We ran DFT-PBEsol on Y3LuN2Bi2 [Imma] and found that its volume of the unit cell (32 atoms) is 715.9 Å³. When BaCaSbH [P-6m2] is calculated with DFT-HSE06, the volume of the unit cell is 114.2 Å³ and the number of atoms in the cell is 4. When Cs2RbKBr4 [P2/m] is calculated with r2SCAN+rVV10, the volume of the unit cell is 336.6 Å³ and the number of formula units Z is 1. We ran DFT-r2SCAN on CaRh$_2$Sn$_2$ [P4/nmm] and found that its volume of the unit cell (10 atoms) is 213.0 Å³. We ran DFT-r2SCAN on ScPtSn [P-62c] and found that its volume of the unit cell is 350.5 Å³ and its number of atoms in the cell is 18. We ran DFT-PBEsol on Cd$_2$Sn$_2$AsP$_2$Sb [C2] and found that its volume of the unit cell (16 atoms) is 445.5 Å³. We ran rev-vdW-DF2 on WSn2PtTe8 [P3m1] and found that its volume of the unit cell (12 atoms) is 340.5 Å³. When Rb$_2$BeGeO$_4$ [Fddd] is calculated with DFT-r2SCAN, the volume of the unit cell (Z = 8) is 1085 Å³. We ran DFT-PBE on tetragonal Mn$_2$PtGa [I-4m2] and found that its volume of the unit cell (8 atoms) is 111.3 Å³ and its volume per atom is 13.91 Å³. We ran DFT-PBEsol on CdZnS2 [R3m] and found that its volume of the unit cell (hexagonal axes) is 263.4 Å³ and its number of atoms in the cell is 12. When Ag$_2$InSbO$_6$ [P-1] is calculated with r2SCAN+rVV10, the volume of the unit cell (Z = 4) is 514.0 Å³. We ran DFT-r2SCAN on CuTi$_3$S$_6$ [R-3] and found that its volume of the unit cell (hexagonal axes, Z = 3) is 530.4 Å³ and its volume per atom is 17.68 Å³. When In5P3As2 [Imm2] is calculated with DFT-r2SCAN, the volume of the unit cell is 536.0 Å³ and the number of formula units Z is 2. We ran DFT-PBEsol on Cr$_3$AlN [Pm-3m] and found that its volume of the unit cell (Z = 1) is 54.14 Å³. We ran r2SCAN-L on Ga$_2$Se$_2$Te [I4$_1$md] and found that its volume of the unit cell (Z = 4) is 580.9 Å³. We ran optB86b-vdW on platinum and found that its volume of the unit cell (4 atoms) is 61.59 Å³.